First-principles data

[r²SCAN] tetragonal ZrWCoSi2 (I-4m2), +3% equibiaxial strain in (001): density of states within about 0.2 eV of the Fermi level = 0.674 states/eV per atom, spin polarisation near the Fermi level = -6.24 %, largest spin moment on one atom = 1.405 μB
[r2SCAN+rVV10] orthorhombic C6H7NBrCl (Pca21): net moment = 0.0 μB per atom
[r²SCAN] Ru2IrGa4 (I4/mmm), 193Ir Mössbauer spectrum: isomer shift against Ir metal (Ir) = -0.75 mm/s
[r²SCAN] hexagonal Y6RhSn2 (P-62m): elastic constant (C11) = 89.1 GPa, elastic constant (C12) = 46.3 GPa, elastic constant (C13) = 58.3 GPa, elastic constant (C33) = 70.3 GPa, elastic constant (C44) = 41.1 GPa
[r²SCAN] orthorhombic Y2B3C2 (Cmmm): interband ε2 (3 eV) = 7.1, interband ε2 (5 eV) = 5.8
[r2SCAN shifted to the HSE06 gap] orthorhombic Rb3CuSi4 (Pmmn): refractive index at 589 nm (along a) = 3.04, refractive index at 589 nm (along b) = 2.93, refractive index at 589 nm (along c) = 4.29
[r²SCAN] Remeika phase La3Ru4Sn13: field gradient Vzz (La) = 12.2 ×10²¹ V/m², field gradient's asymmetry (La) = 0.00, quadrupole coupling size (La) = 60.7 MHz, highest NQR line (La) = 13.0 MHz, field gradient Vzz (Ru) = 2.59 ×10²¹ V/m², field gradient's asymmetry (Ru) = 0.00
[r²SCAN] monoclinic LaNb2O6 (C2/m): interband ε2 (3 eV) = 0.06, interband ε2 (5 eV) = 5.2